Calculated properties

Compound  Symmetry  Case  Method  Result  experiment
CrLuB4  Cmmm  -  PBEsol  calculated density 8.18 g/cc; D(EF) 0.07 per eV per atom  -
strontium metaborate (SrB2O4)  P21/c  -  GW (G0W0@r²SCAN)  calculated energy band gap 9.48 eV  -
Li2GeTeO6  C2  -  r2SCAN  volume 10.7 Å3/atom  -
ZnO  F-43m  +1.5% biaxial strain in the (001) plane  GW (G0W0@PBE)  calculated lowest direct bandgap 1.707 eV  unstrained ZnO (zinc blende, F-43m): band gap 3.27 eV
KB2F7  C2  -  PBE  calculated density 1.62 g/cc; E_hull (compound itself excluded from the hull) 7 meV atom⁻¹; cohesive energy of the solid 5.08 eV/atom  -
nickel diphosphide (NiP2)  R-3  -  r2SCAN  calculated min. direct gap 0.61 eV  NiP2 (C2/c): optical gap 0.73 eV (300 K, direct)
SrCsAs  Pnma  -  r²SCAN+rVV10  volume 36.8 Å3/atom  -
barium metaniobate (BaNb2O6)  C2/m  -  r²SCAN+rVV10  calculated density 5.35 g/cc; E_hull (compound itself excluded from the hull) 112 meV atom⁻¹; cohesive energy of the solid 6.71 eV/atom  BaNb2O6 (phase not stated): density 5.44 g/cm³
half-Heusler FeVSb  -  -  PBEsol  volume 15.6 Å3/atom  -
Co4Mn4N  I4/mmm  -  r2SCAN  calculated density 7.73 g/cc; cohesive energy of the solid 4.23 eV/atom; D(EF) 0.54 per eV per atom  -
PtNa2H2  Immm  -  r2SCAN  formation energy per atom -0.38 eV/atom  -
BiPd2CsSb  I4mm  (001)-oriented surface  PBE  surface energy per unit area 0.20 J m-2  -
ZnIr4Mn2Mg  P4/mmm  -  r2SCAN  calculated density 14.52 g/cc; cohesive energy of the solid 5.13 eV/atom; D(EF) 0.48 per eV per atom  -
L12 AuCu3  -  -  r2SCAN  calculated density 12.36 g/cc; E_hull (compound itself excluded from the hull) -10 meV atom⁻¹; cohesive energy of the solid 3.82 eV/atom; D(EF) 0.26 per eV per atom  -
BaGe2Se5  Fd-3m  -  HSE06  calculated energy band gap 2.36 eV  -
Zr7Sb  P-6m2  -  r²SCAN+rVV10  volume 22.5 Å3/atom  -
MnLiN2  I-42d  -  r2SCAN  maximum on-site magnetic moment 1.48 μ_B; magnetization 0.00 T; Fermi-level spin polarization magnitude 0.0 %; magnetic energy difference ΔE = E_other − EFM (lowest-energy other order) -7.8 meV per magnetic atom  -
Ga2RhLi2  R-3m  -  r2SCAN  formation energy per atom -0.54 eV/atom  -
beryllium dihydroxide (Be(OH)2)  C2  -  r²SCAN+rVV10  calculated isolated monolayer bandgap 6.14 eV  -
TiNbN2  P4/nmm  -  PET-MAD-S 1.6 (machine-learned potential)  Voigt–Reuss–Hill shear modulus 123.3 GPa; VRH Young's modulus 322.2 GPa; second-order elastic constant C11 435.0 GPa; second-order elastic constant C12 263.9 GPa; second-order elastic constant C13 147.3 GPa; second-order elastic constant C33 520.9 GPa  -
HfNa2S3  C2/m  -  r²SCAN+rVV10  calculated energy band gap 2.40 eV  -
Mg3Ru2  P4132  (001) surface, 5.2 Å film  LDA  work function φ 3.58 eV  -
Cu5Ni  C2/m  (010)-oriented surface, 3.8 Å film  PBEsol  surface energy per unit area 1.96 J m-2  -
B1 calcium monoselenide  -  at 4 GPa  MS2  average electron effective mass 0.37 m₀  -